Calculated properties

Compound; Space group; Functional; Result
CsKNO8I; I-4m2; DFT-PBE; "unit-cell volume 476.3 Å³; number of atoms in the cell 24"
cadmium rhodium mercury silicide Cd4Rh2HgSi; #160; optB88-vdW; unit cell volume (hexagonal axes, Z = 3) 482.5 Å³
MgTe; I4/m; r2SCAN+rVV10; volume of the unit cell (Z = 8) 624.3 Å³
fluorite-type lead dioxide; -; DFT (LDA); "conventional cell volume 151.9 Å³; number of atoms in the cell 12"
scandium gallium aluminum sulfide Sc2GaAlS6; #146; DFT-PBEsol; "cell volume V (hexagonal axes, 30 atoms) 575.5 Å³; volume per atom 19.18 Å³"
RbClO2; #63; DFT-r2SCAN; "unit-cell volume 320.5 Å³; number of atoms in the cell 16"
PaNaSe2S; #63; r2SCAN+rVV10; unit cell volume (20 atoms) 522.2 Å³
Sr8Ag2Al; Cm; DFT-r2SCAN; unit cell volume (Z = 2) 919.6 Å³